{"compound": "Heusler Fe2GaV", "system": "-2.25% biaxial strain in the (001) plane", "method": "WC", "density of electronic states g(E) within roughly 0.2 eV on either side of the Fermi level [states/eV per atom]": 0.205, "Fermi velocity averaged over the Fermi surface [10⁵ m/s]": 1.993}
{"compound": "LuVO3", "space_group": "Pnma", "method": "r2SCAN+U", "electron effective mass for density of states calculations [m_0]": 5.2, "effective density of states for electrons at T = 300 K [per cm³]": 2.9e+20, "energy distance to the next-lowest conduction band with the same spin orientation [eV]": 0.00, "energy separation to the opposite-spin conduction band minimum [eV]": 0.98, "mh* [m_0]": 7.4, "hole DOS effective mass [m_0]": 9.0}
{"compound": "Ti4Zn5", "space_group": "I4/mmm", "method": "r²SCAN", "compression modulus [GPa]": 110}
{"compound": "hexagonal La6FeSn2", "space_group": "#189", "method": "r²SCAN", "orbital-resolved DOS at EF for La 5d (eV⁻¹ per La atom)": 0.62, "orbital-resolved DOS at EF for La 4f (eV⁻¹ per La atom)": 0.072, "orbital-resolved DOS at EF for Fe 3d (eV⁻¹ per Fe atom)": 0.45, "orbital-resolved DOS at EF for Sn 5s (eV⁻¹ per Sn atom)": 0.008, "orbital-resolved DOS at EF for Sn 5p (eV⁻¹ per Sn atom)": 0.14}
{"compound": "BaTiO3", "space_group": "Amm2", "system": "+3% shear strain between [010] and [100]", "method": "vdW-DF-C09", "strain energy [meV atom⁻¹]": 4.681, "shear stress component [GPa]": 3.899}
{"compound": "trigonal BaScOsO6", "space_group": "#149", "method": "r²SCAN", "dNN(Os–O) [Å]": 1.88, "dNN(Sc–O) [Å]": 2.09, "dNN(Ba–O) [Å]": 2.70}
{"compound": "monoclinic CuScAs2O7", "space_group": "#5", "system": "electron carriers", "method": "r2SCAN+SOC", "remark": "The undoped crystal's own electrons and holes change the coefficient by 10 μV/K or more up to 10¹⁸ per cm³ at 600 K and up to 10¹⁹ at 900 K, and the second set's often at heavier doping and lower temperature too. Those values hang on the gap, and on giving electrons and holes the same relaxation time. r2SCAN usually makes a gap too narrow. HSE06 gives these bands a gap of 2.11 eV", "S (600 K, doping 1e+18 cm⁻³) [uV/K]": -418, "S (600 K, doping 1e+19 cm⁻³) [uV/K]": -292, "S (600 K, doping 1e+20 cm⁻³) [uV/K]": -121}
{"compound": "monoclinic Y6InP2Se3", "space_group": "#12", "method": "r²SCAN", "formation energy [eV/atom]": -1.75}
{"compound": "Sr4AlNbO8", "space_group": "P21/c", "system": "N on O's site, site 4e at 0.05 0.71 0.87, in the growth that favours it most", "method": "r2SCAN with HSE06 band edges", "E_form at the VBM (q = +2) [eV]": -1.19, "E_form at the VBM (q = +1) [eV]": 0.44, "E_form at the VBM (q = 0) [eV]": 2.02, "E_form at the VBM (q = -1) [eV]": 3.81}
{"compound": "Li(100) (Im-3m)/BiOF(001) (P4/nmm)", "method": "r2SCAN+rVV10", "minimum distance across the interface d_min [Å]": 1.73, "interfacial dipole shift [eV]": -0.710}
{"compound": "Ba2SiTe4", "space_group": "P21/m", "system": "holes", "method": "HSE06+SOC", "S (300 K, doping 1e+18 cm⁻³) [uV/K]": 432, "S (300 K, doping 1e+19 cm⁻³) [uV/K]": 242, "S (300 K, doping 1e+20 cm⁻³) [uV/K]": 98, "S (300 K, doping 1e+21 cm⁻³) [uV/K]": 20}
{"compound": "cubic Ba3Mg4Au4", "space_group": "#217", "method": "r²SCAN", "orbital-resolved DOS at EF for Ba 5d (eV⁻¹ per Ba atom)": 1.11, "orbital-resolved DOS at EF for Au 5d (eV⁻¹ per Au atom)": 0.041}
{"compound": "rhombohedral LaY2B6", "space_group": "#166", "system": "+3% biaxial strain in the (0001) plane", "method": "r²SCAN", "calculated electronic band gap [eV]": 0.00}
{"compound": "Fe5Ni", "space_group": "Cmmm", "method": "r2SCAN+SOC", "Ni orbital magnetic moment (spin quantization axis along b) [Bohr magnetons]": 0.061, "orbital contribution to the Ni magnetic moment with spins oriented along the a axis [Bohr magnetons]": 0.064}
{"compound": "cubic PdAl2", "space_group": "#225", "system": "spin-orbit: if heavy", "method": "r2SCAN with the coupling to phonons", "r2SCAN electronic specific heat coefficient γ, including any spin-orbit correction [mJ/(mol K²)]": 3.68}
{"compound": "trigonal AgZn6Al3", "space_group": "#164", "method": "r²SCAN", "calculated electronic band gap [eV]": 0.00}
{"compound": "CsLi2Cd2F7", "space_group": "Imm2", "method": "HSE06", "calculated minimum direct band gap [eV]": 6.94, "calculated energy gap including spin-orbit interaction [eV]": 5.61}
{"compound": "MgMnTi2O6", "space_group": "R3", "method": "Boltzmann equation in r2SCAN", "remark": "without scattering by spins", "κL anisotropy (max/min) at 300 K from the r²SCAN phonon BTE": 1.14, "lowest principal lattice thermal conductivity at 300 K from the phonon Boltzmann equation with r2SCAN force constants [W/m·K]": 7.53, "Tr(κL)/3 at 300 K from DFT (r2SCAN) and the Boltzmann transport equation [W/m·K]": 8.25, "average lattice thermal conductivity at 300 K for a grain size of 50 nm (r2SCAN) [W/m·K]": 4.3}
{"compound": "cubic Sr4Sb6O19", "space_group": "#197", "method": "r²SCAN", "mean Bader basin volume V_Bader of Sr [Å3]": 18.2, "mean Bader basin volume V_Bader of Sb [Å3]": 8.8, "mean Bader basin volume V_Bader of O [Å3]": 15.0}
{"compound": "Ca4Bi2O(001) (I4/mmm)/K2S3(010) (Cmc21)", "method": "r2SCAN+rVV10", "interface separation energy [J m-2]": 0.63, "minimum distance across the interface d_min [Å]": 2.69, "interfacial dipole shift [eV]": -0.03}
{"compound": "C4H20I8N2O4Sb2", "space_group": "P21/c", "method": "r2SCAN+rVV10", "electron effective mass at 7° from the c axis [m_0]": 1.4, "electron effective mass along b [m_0]": 2.5, "electron effective mass at 7° from the normal to the bc plane [m_0]": 4.8}
{"compound": "monoclinic NaGeTaO5", "space_group": "#15", "system": "holes in the valence band", "method": "r2SCAN+SOC", "remark": "The holes are so heavy that they may hop rather than move in bands, which the calculation assumes", "S (900 K, doping 1e+18 cm⁻³) [uV/K]": 860, "S (900 K, doping 1e+19 cm⁻³) [uV/K]": 662, "S (900 K, doping 1e+20 cm⁻³) [uV/K]": 464, "S (900 K, doping 1e+21 cm⁻³) [uV/K]": 266}
{"compound": "V3B2(100) (P4/mbm)/GeO2(10-10) (P3121)", "method": "r2SCAN+rVV10", "minimum distance across the interface d_min [Å]": 1.85, "interfacial dipole shift [eV]": -2.03}
{"compound": "Ba3Sr4Au4", "space_group": "Immm", "method": "r²SCAN", "C44 [GPa]": 5.3, "C55 [GPa]": 8.5, "C66 [GPa]": 12.0}